LiSr₂Pt₂Al (Ibam, no. 72) was studied in r2SCAN, where its interband part of Im ε(ω) at a photon energy of 3 eV equals 8.7 and its interband part of Im ε(ω) at a photon energy of 5 eV equals 3.8.

Zn₄Al (I4/m, no. 87) was studied in r2SCAN, where its interband part of Im ε(ω) at a photon energy of 3 eV equals 14 and its interband part of Im ε(ω) at a photon energy of 5 eV equals 1.5.

Within r2SCAN, Sr₃In₂Ga₉ (Immm, no. 71) is found to have an interband part of Im ε(ω) at a photon energy of 3 eV of 17 and an interband part of Im ε(ω) at a photon energy of 5 eV of 4.3.

Zr₂Ni₂Si₃ (Cmcm, no. 63) was studied in r2SCAN, where its interband part of Im ε(ω) at a photon energy of 0.5 eV equals 63, its interband part of Im ε(ω) at a photon energy of 0.75 eV equals 41, its interband part of Im ε(ω) at a photon energy of 1 eV equals 29, its interband part of Im ε(ω) at a photon energy of 1.25 eV equals 29, its interband part of Im ε(ω) at a photon energy of 1.5 eV equals 27 and its interband part of Im ε(ω) at a photon energy of 2 eV equals 22.